We ran DFT-r2SCAN on Yb3Ga8 (No. 71) and found that its Fermi-level density of states is 0.58 per eV per atom. We ran r²SCAN+rVV10 on C16H20CoN14S2 (No. 2) and found that its occupation n_1s per H atom is 0.6, its mean energy of the filled hydrogen 1s states measured from the valence band edge is -6.87 eV, its occupation n_3p per S atom is 4.4 and its mean energy of the filled sulfur 3p states measured from the valence band edge is -2.41 eV. We ran r²SCAN+U shifted to the HSE06 gap on CsCuNiF5 (Imma) and found that its long-wavelength index of refraction is 1.55, its ε∞ is 2.41, its real part of the complex refractive index at 589 nm is 1.57, its optical anisotropy Δn in the long-wavelength limit is 0.042, its birefringence (λ = 589 nm) is 0.050 and its Abbe no. is 43. When BaCu2P2S6 (No. 2) is calculated with r²SCAN + SOC, the spin splitting of the valence band is 0.00 meV, the valence-band spin-splitting coefficient α is 0.00 eV Å, the conduction band spin-splitting energy is 0.00 meV and the spin-splitting coefficient αCB is 0.00 eV Å. We ran DFT-r2SCAN on Sc8CN3S3 (No. 166) and found that its electric field gradient (EFG) Vzz at sulfur nuclei is -2.05 ×10²¹ V/m², its (Vxx − Vyy)/Vzz at the S site is 0.51, its abs(CQ) for S is 3.45 MHz and its highest NQR transition frequency for S is 1.80 MHz. We ran DFT-r2SCAN on Ag15In4Sb (P4/mmm) and found that its interband ε2 averaged over 800–2500 nm is 36. When Ba2YInS5 (Cmc21) is calculated with r²SCAN+rVV10, the K/G is 1.73, the longitudinal sound velocity is 4.21 km s⁻¹, the transverse speed of sound is 2.41 km s⁻¹, the Debye velocity is 2.67 km s⁻¹, the Debye temperature (ΘD) is 267 K and the amorphous limit of the lattice thermal conductivity is 0.56 W/m·K. We ran r²SCAN+D3(BJ) on a substitutional Sb impurity at the Te site in Mo2ReS5Te (No. 8) (on 1 of 4 sublattice sites) and found that its lattice constant a is 16.91 Å, its lattice parameter b is 3.195 Å, its unit cell dimension c is 6.648 Å, its average bond length at the dopant site (3 nearest neighbors) is 2.743 Å and its relative variation of the volume per atom is 0.015 %.